{"formula": "Al1 Ga1 Hg1 Te4", "sg": "I-4", "xc": "r²SCAN", "volume of the unit cell [Å³]": 460.5, "number of formula units Z": 2}
{"formula": "Mg2MnI6", "sg": "P-31m", "xc": "SCAN+rVV10", "volume of the conventional unit cell [Å³]": 306.8, "number of formula units Z": 1}
{"formula": "Hf1 N1 Nb1", "sg": "Pmn2_1", "xc": "PBEsol", "unit cell volume (6 atoms) [Å³]": 84.01}
{"formula": "Ti2MnRh2NiGa2", "sg": "P-4m2", "xc": "HSE12+SOC", "cell volume (Z = 1) [Å³]": 105.1, "volume per atom [Å³]": 13.14}
{"formula": "B6 La1 Mn1 O18 Sr6", "sg": "P-1", "xc": "r²SCAN+U", "volume of the conventional unit cell (32 atoms) [Å³]": 407.7}
{"formula": "Dy3Ni2As2P2", "sg": "C2/c", "xc": "PBE", "cell volume V [Å³]": 699.5, "number of formula units Z": 4}
{"formula": "Al2 O2 Y5", "sg": "Imma", "xc": "PBEsol", "conventional cell volume (36 atoms) [Å³]": 797.8}
{"formula": "RbKAuBr4", "sg": "Pmmm", "xc": "r²SCAN", "unit cell volume (Z = 1) [Å³]": 252.3}